Simulation summary

Crystal  Space group  Case  Method  Remark  Result  observed
hexagonal delafossite CuScO2  -  -  DFT (PBEsol)  -  theoretical widest gap near the Fermi level 2.345 eV; theoretical gap between filled and empty levels 2.345 eV  CuScO2 (phase not stated): optical gap 3.3 eV
ordered Na0.5Li0.5SnBr3  R3  Bi dopant on a Sn site (BiSn) (site 1 of 2), 1 in 6  RS-DDH  doubtful: the run may have ended in a false, metastable or unconverged electronic or spin state  theoretical widest gap near the Fermi level 2.041 eV  -
Zn5HgCdTe7  R3m  neutral missing Te atom (VTe) (site 7 of 7), 42-atom cell  HISS  -  theoretical widest gap near the Fermi level 1.637 eV; theoretical gap between filled and empty levels 1.637 eV  -
AgInSSe  I212121  Al substituting for In, 1 in 8  r2SCAN meta-GGA  -  theoretical widest gap near the Fermi level 0.806 eV; theoretical gap between filled and empty levels 0.806 eV  -
Ag2CdGeS4  Pna21  -  DD-RSH-CAM  -  theoretical widest gap near the Fermi level 2.396 eV; theoretical gap between filled and empty levels 2.396 eV  band gap 2.32 eV (orthorhombic, Pna2_1)
AlLuMgO4  R3m  neutral Mg-on-Al antisite (MgAl), 28-atom cell  HSE06 hybrid DFT  -  theoretical widest gap near the Fermi level 5.406 eV; theoretical gap between filled and empty levels 0.000 eV; net spin moment of the cell 1 μB; largest spin moment on one atom 0.117 μB  -
IrPbCsH6  P3m1  neutral missing Cs atom (VCs), 72-atom cell  DFT (PBEsol)  -  theoretical widest gap near the Fermi level 0.883 eV; theoretical gap between filled and empty levels 0.069 eV  -
CuAu-ordered copper indium sulfide  P-4m2  -  HSE06 hybrid DFT  -  theoretical widest gap near the Fermi level 1.200 eV; theoretical gap between filled and empty levels 1.200 eV  CuInS2 (I-42d): band gap 1.56 eV
AlGa2Sb3  Pmm2  neutral Al-on-Ga antisite (AlGa) (site 2 of 3), 24-atom cell  PBE0  -  theoretical widest gap near the Fermi level 1.610 eV; theoretical gap between filled and empty levels 1.610 eV  -
NpNa5O6  C2/m  -  r2SCAN meta-GGA  -  theoretical widest gap near the Fermi level 1.472 eV; theoretical gap between filled and empty levels 1.472 eV  -
ordered Sn0.5GeSi1.5N4  Imm2  neutral missing Si atom (VSi) (4-fold site), 28-atom cell  r²SCAN+rVV10  doubtful: the cell, or its vacuum, may be too small for this result  theoretical widest gap near the Fermi level 1.744 eV; theoretical gap between filled and empty levels 0.253 eV  -
ordered In0.375Ga0.25Al0.375As  Cm  Sn dopant on a Ga site (SnGa) (site 1 of 2), 1 in 6  HSE06 hybrid DFT  doubtful  theoretical widest gap near the Fermi level 0.436 eV  -